- cubic Y4PtZn [F-43m, no. 216]: DFT-r2SCAN G-modulus 27.6 GPa, tensile modulus 72.2 GPa, ν 0.31, calculated density 6.62 g/cc, K 62.3 GPa, universal anisotropy index (5G_V/GR + KV/KR − 6) 0.05
- rhombohedral Ni5Cr(PO4)6 [R3, no. 146]: r²SCAN+U G-modulus 50.7 GPa, tensile modulus 132 GPa, ν 0.30, calculated density 3.62 g/cc, K 110 GPa, universal anisotropy index (5G_V/GR + KV/KR − 6) 0.07